Simulation summary

## rock-salt ZrC (Fm3̄m), strained +1.12% in shear between [110] and [001]
LDA results
density of states within about 0.2 eV of the Fermi level: 0.150 states/eV per atom
energy relative to the unstrained cell: 0.791 meV/atom
shear stress: 1.841 GPa